Simulation summary

Formula; Symmetry; Functional; Result
LaN; Cmcm; r²SCAN; unit cell volume (Z = 4) 157.8 Å³
tetragonal CuZrGe2; P4/nmm; r²SCAN; unit cell volume (8 atoms) 132.0 Å³